## Fe2Rh3Pt3 (space group Pmmm)
r²SCAN+SOC results
magnetic anisotropy energy density: 1.51 MJ/m³
magnetic anisotropy energy (MAE): 0.53 meV per magnetic atom
μ₀H_a: 4.2 T
hardness parameter κ: 1.51
theoretical limit of the magnetic energy product (BH)_max: 166 kJ/m³
net spin magnetization: 0.91 T

## La3AgSnS7 (space group P6_3)
r²SCAN results
powder d<sub>eff</sub>: 5.87 pm/V
max. d<sub>SHG</sub> (all polarizations parallel): 6.60 pm/V
nonlinear optical Miller delta δ<sub>M</sub>: 0.030 pm/V

## Ca<sub>2</sub>ZrSe<sub>4</sub> (space group Pbam)
r²SCAN+rVV10 and r²SCAN results
conduction-band Fröhlich electron–phonon coupling constant: 2.55
electron polaron binding energy: 60 meV
hole Fröhlich coupling constant: 2.33
binding energy of the hole polaron: 54 meV

## RhPt<sub>2</sub> (space group P-3m1)
r²SCAN results
bulk modulus: 246 GPa

## BaCaInN (space group Cmcm)
r²SCAN+rVV10 results
volume-normalized absorption cross section of a small nanosphere in water (400–700 nm): 18 μm²/μm³
volume-normalized absorption cross section of a small nanosphere in water (700–1350 nm): 9.6 μm²/μm³

## LiSbO<sub>2</sub> (space group C2/c)
r²SCAN results
density: 4.17 g/cm3
decomposition energy (negative if stable): 47 meV atom⁻¹
atomization energy per atom: 4.15 eV atom⁻¹

## Zn5In2Te8 (space group I-4m2)
r²SCAN+rVV10 results
bulk/shear modulus ratio: 1.97
longitudinal sound velocity v<sub>L</sub>: 3.49 km/s
transverse sound velocity: 1.92 km/s
average sound velocity: 2.14 km/s
Debye temperature (Θ<sub>D</sub>): 204 K
κ<sub>min</sub>: 0.42 W m⁻¹ K⁻¹

## Mg<sub>2</sub>RhAl<sub>3</sub> (space group P6<sub>3</sub>/mmc)
HISS+SOC results
calculated E<sub>g</sub>: 0.00 eV

## RbCd<sub>4</sub>P<sub>2</sub>As (space group R-3m)
HSE results
calculated E<sub>g</sub>: 0.56 eV

## YZrSb(101) slab (space group I4/mmm), outermost layer Y, subsurface Zr
r²SCAN+rVV10 results
work function φ: 3.43 eV

## W<sub>2</sub>Rh<sub>2</sub>CuAl<sub>3</sub> (space group P4mm), in the unit cell of W<sub>2</sub>Ag<sub>2</sub>CuAl<sub>3</sub>
r²SCAN results
average nearest-neighbor distance ⟨d<sub>NN</sub>⟩: 2.677 Å
average nearest-neighbor distance at the 12-coordinate Rh site: 2.719 Å

## PdCu<sub>2</sub>Ag (space group P4/mmm)
GGA-PBEsol results
remark: doubtful
average v<sub>F</sub>: 7.756 10⁵ m/s

## Zn<sub>2</sub>GaSbO<sub>6</sub> (space group R3)
r²SCAN results
frequency of the highest polar LO mode: 725 cm^-1

## NiAs<sub>2</sub>O<sub>6</sub> (space group P-31m), 300 K
r²SCAN+U results
median phonon mean free path for heat conduction: 60 nm
v<sub>median</sub> of heat-carrying phonons: 4.0 km/s
median relaxation time of heat-carrying phonons: 13 ps

## VSbO<sub>4</sub> (space group I4<sub>1</sub>md)
r²SCAN results
density: 5.96 g/cm3
atomization energy per atom: 5.17 eV atom⁻¹
measured: VSbO4 (P42/mnm): density = 5980 kg/m³

## VSe<sub>2</sub> (space group P6<sub>3</sub>/mmc)
r²SCAN+rVV10 results
calculated E<sub>g</sub>: 0.00 eV

## ScVO<sub>2</sub>(SeO<sub>3</sub>)<sub>2</sub> (space group P2<sub>1</sub>/c)
r²SCAN results
conduction-band Fröhlich electron–phonon coupling constant: 8.75
hole Fröhlich coupling constant: 4.15
binding energy of the hole polaron: 290 meV
average LO phonon energy: 65 meV

## V<sub>5</sub>As<sub>3</sub> (space group Pnma)
r²SCAN results
avg. Bader charge (V): 0.87 e
avg. Bader charge (As): -1.45 e

## ordered SrIr<sub>2</sub>Sb<sub>0.5</sub>As<sub>1.5</sub> (space group P-4m2)
r²SCAN results
ε<sub>2</sub> at 3 eV excluding the intraband (Drude) term: 8.1
ε<sub>2</sub> at 5 eV excluding the intraband (Drude) term: 7.8

## CaLuCo<sub>2</sub>C<sub>2</sub> (space group P-4m2), double counting: fixed, bands: pbesol, kelvin: 600
PBEsol+DMFT at 600 K with a fixed double counting, paramagnetic results
paramagnetic DMFT band gap: 0.0 eV
DMFT mass renormalization: 2.71
DMFT electronic specific heat coefficient per formula unit: 43.8 mJ/(mol K²)
largest long-lived local moment along one axis in paramagnetic DMFT: 0.79 Bohr magnetons
largest instantaneous local magnetic moment along one axis from DMFT: 1.55 Bohr magnetons

## stannite CuZn<sub>2</sub>GaSe<sub>4</sub>
r²SCAN's bands fitted to HSE06's (with spin-orbit coupling) results
electronic band gap used (HSE06 hybrid functional, spin-orbit effects included): 1.73 eV

## NbCoRuSn (space group F-43m)
r²SCAN results
magnetization: 0.38 T

## PbGeTeO<sub>6</sub>(11-20) slab (space group P312), 10.2 Å thin film
HSE results
calculated E<sub>g</sub>^dir: 4.035 eV

## Ta<sub>2</sub>Ga<sub>3</sub>Al<sub>4</sub> (space group C2/m)
r²SCAN results
number of electrons in occupied 5d states per Ta atom: 4.4
DOS-weighted average of E − E<sub>F</sub> over occupied Ta 5d states: -2.36 eV
number of electrons in occupied 4s states per Ga atom: 1.0
DOS-weighted average of E − E<sub>F</sub> over occupied Ga 4s states: -6.77 eV
number of electrons in occupied 4p states per Ga atom: 2.1
DOS-weighted average of E − E<sub>F</sub> over occupied Ga 4p states: -4.24 eV